Computed values

According to r2SCAN + SOC, electrons in Al2AsP in P-4m2 has a Seebeck coefficient at 900 K and a carrier concentration of 1e+18 cm⁻³ of -517 uV/K, a Seebeck coefficient at 900 K and a carrier concentration of 1e+19 cm⁻³ of -324 uV/K and a Seebeck coefficient at 900 K and a carrier concentration of 1e+20 cm⁻³ of -163 uV/K.

According to r2SCAN + SOC, electrons in KCa(CO3)F in P-6m2 has a Seebeck coefficient at 900 K and a carrier concentration of 1e+18 cm⁻³ of -574 uV/K, a Seebeck coefficient at 900 K and a carrier concentration of 1e+19 cm⁻³ of -377 uV/K and a Seebeck coefficient at 900 K and a carrier concentration of 1e+20 cm⁻³ of -189 uV/K.

At the r2SCAN + SOC level, electron transport in monoclinic K<sub>2</sub>Au<sub>2</sub>P<sub>2</sub>Se<sub>6</sub> in C2/m shows a Seebeck coefficient at 900 K and a carrier concentration of 1e+18 cm⁻³ of -601 uV/K, a Seebeck coefficient at 900 K and a carrier concentration of 1e+19 cm⁻³ of -407 uV/K, a Seebeck coefficient at 900 K and a carrier concentration of 1e+20 cm⁻³ of -220 uV/K and a Seebeck coefficient at 900 K and a carrier concentration of 1e+21 cm⁻³ of -76 uV/K.

At the r2SCAN + SOC level, electron transport in cubic CaSnF<sub>6</sub> in Fm-3m shows a Seebeck coefficient at 900 K and a carrier concentration of 1e+18 cm⁻³ of -600 uV/K, a Seebeck coefficient at 900 K and a carrier concentration of 1e+19 cm⁻³ of -402 uV/K, a Seebeck coefficient at 900 K and a carrier concentration of 1e+20 cm⁻³ of -212 uV/K and a Seebeck coefficient at 900 K and a carrier concentration of 1e+21 cm⁻³ of -68 uV/K.

According to r2SCAN + SOC, electron transport in orthorhombic Mg<sub>3</sub>Sn<sub>2</sub>O<sub>7</sub> in Cmc2<sub>1</sub> has a Seebeck coefficient at 900 K and a carrier concentration of 1e+18 cm⁻³ of -495 uV/K, a Seebeck coefficient at 900 K and a carrier concentration of 1e+19 cm⁻³ of -299 uV/K and a Seebeck coefficient at 900 K and a carrier concentration of 1e+20 cm⁻³ of -126 uV/K.

According to HSE06 + SOC, electron transport in trigonal barium tetragermanate in P321 has a Seebeck coefficient at 900 K and a carrier concentration of 1e+18 cm⁻³ of -514 uV/K, a Seebeck coefficient at 900 K and a carrier concentration of 1e+19 cm⁻³ of -318 uV/K and a Seebeck coefficient at 900 K and a carrier concentration of 1e+20 cm⁻³ of -142 uV/K.

At the HSE06 + SOC level, electrons in YBi(BO3)2 in R-3 shows a Seebeck coefficient at 900 K and a carrier concentration of 1e+18 cm⁻³ of -784 uV/K, a Seebeck coefficient at 900 K and a carrier concentration of 1e+19 cm⁻³ of -586 uV/K, a Seebeck coefficient at 900 K and a carrier concentration of 1e+20 cm⁻³ of -387 uV/K and a Seebeck coefficient at 900 K and a carrier concentration of 1e+21 cm⁻³ of -190 uV/K.

According to HSE06 + SOC, electron transport in trigonal MgCd<sub>2</sub>O<sub>3</sub> in P-3m1 has a Seebeck coefficient at 900 K and a carrier concentration of 1e+18 cm⁻³ of -447 uV/K, a Seebeck coefficient at 900 K and a carrier concentration of 1e+19 cm⁻³ of -254 uV/K and a Seebeck coefficient at 900 K and a carrier concentration of 1e+20 cm⁻³ of -95 uV/K.

According to r2SCAN + SOC, valence-band holes in triclinic RbSbBrF<sub>3</sub> in P-1 (remark: The holes are so heavy that they may hop rather than move in bands, which the calculation assumes) has a Seebeck coefficient at 900 K and a carrier concentration of 1e+18 cm⁻³ of 790 uV/K, a Seebeck coefficient at 900 K and a carrier concentration of 1e+19 cm⁻³ of 592 uV/K, a Seebeck coefficient at 900 K and a carrier concentration of 1e+20 cm⁻³ of 393 uV/K and a Seebeck coefficient at 900 K and a carrier concentration of 1e+21 cm⁻³ of 191 uV/K.

At the HSE06 + SOC level, electron transport in rhombohedral Cs<sub>2</sub>NaGaF<sub>6</sub> in R-3m shows a Seebeck coefficient at 900 K and a carrier concentration of 1e+18 cm⁻³ of -542 uV/K, a Seebeck coefficient at 900 K and a carrier concentration of 1e+19 cm⁻³ of -345 uV/K and a Seebeck coefficient at 900 K and a carrier concentration of 1e+20 cm⁻³ of -161 uV/K.

According to HSE06 + SOC, valence-band holes in monoclinic Cd<sub>3</sub>O<sub>2</sub>Cl<sub>2</sub> in P2<sub>1</sub>/c has a Seebeck coefficient at 900 K and a carrier concentration of 1e+18 cm⁻³ of 788 uV/K, a Seebeck coefficient at 900 K and a carrier concentration of 1e+19 cm⁻³ of 589 uV/K, a Seebeck coefficient at 900 K and a carrier concentration of 1e+20 cm⁻³ of 392 uV/K and a Seebeck coefficient at 900 K and a carrier concentration of 1e+21 cm⁻³ of 203 uV/K.

According to HSE06 + SOC, electron transport in trigonal SiAs<sub>4</sub>Te<sub>7</sub> in P-3m1 has a Seebeck coefficient at 900 K and a carrier concentration of 1e+20 cm⁻³ of -171 uV/K.

According to r2SCAN + SOC, valence-band holes in orthorhombic CdSnAsP in I2<sub>1</sub>2<sub>1</sub>2<sub>1</sub> (remark: The undoped crystal's own electrons and holes change the coefficient by 10 μV/K or more up to 10¹⁸ per cm³ at 600 K and up to 10¹⁹ at 900 K, and the second set's often at heavier doping and lower temperature too. Those values, of which some even have their sign reversed, hang on the gap, and on giving electrons and holes the same relaxation time. r2SCAN usually makes a gap too narrow. HSE06 gives these bands a gap of 0.75 eV) has a Seebeck coefficient at 900 K and a carrier concentration of 1e+18 cm⁻³ of -66 uV/K, a Seebeck coefficient at 900 K and a carrier concentration of 1e+19 cm⁻³ of 388 uV/K, a Seebeck coefficient at 900 K and a carrier concentration of 1e+20 cm⁻³ of 271 uV/K and a Seebeck coefficient at 900 K and a carrier concentration of 1e+21 cm⁻³ of 119 uV/K.

According to r2SCAN + SOC, valence-band holes in monoclinic Ag<sub>2</sub>Zn<sub>3</sub>F<sub>8</sub> in C2/m (remark: The holes are so heavy that they may hop rather than move in bands, which the calculation assumes) has a Seebeck coefficient at 900 K and a carrier concentration of 1e+18 cm⁻³ of 858 uV/K, a Seebeck coefficient at 900 K and a carrier concentration of 1e+19 cm⁻³ of 660 uV/K, a Seebeck coefficient at 900 K and a carrier concentration of 1e+20 cm⁻³ of 461 uV/K and a Seebeck coefficient at 900 K and a carrier concentration of 1e+21 cm⁻³ of 262 uV/K.

According to HSE06 + SOC, electron transport in monoclinic Ta<sub>2</sub>PdS<sub>6</sub> in C2/m has a Seebeck coefficient at 900 K and a carrier concentration of 1e+18 cm⁻³ of 28 uV/K, a Seebeck coefficient at 900 K and a carrier concentration of 1e+19 cm⁻³ of -20 uV/K, a Seebeck coefficient at 900 K and a carrier concentration of 1e+20 cm⁻³ of -231 uV/K and a Seebeck coefficient at 900 K and a carrier concentration of 1e+21 cm⁻³ of -99 uV/K.

According to HSE06 + SOC, electron transport in rhombohedral barium zirconium borate in R-3c has a Seebeck coefficient at 900 K and a carrier concentration of 1e+18 cm⁻³ of -700 uV/K, a Seebeck coefficient at 900 K and a carrier concentration of 1e+19 cm⁻³ of -502 uV/K, a Seebeck coefficient at 900 K and a carrier concentration of 1e+20 cm⁻³ of -307 uV/K and a Seebeck coefficient at 900 K and a carrier concentration of 1e+21 cm⁻³ of -135 uV/K.